* tetragonal Y₄ZrN₅ in I4/m, no. 87: r2SCAN total magnetic moment per formula unit 0.00 μB
* monoclinic Rb₄GeO₄ in C2/c, no. 15: r2SCAN total magnetic moment per formula unit 0.00 μB